Simulation summary

Crystal	Symmetry	Case	Theory	Seebeck coefficient (1e+18 cm⁻³ doping, 600 K) [uV/K]	Seebeck coefficient (1e+19 cm⁻³ doping, 600 K) [uV/K]	Seebeck coefficient (1e+20 cm⁻³ doping, 600 K) [uV/K]
SrAu2GeSe4	No. 23	free holes	HSE06+SOC	503	307	128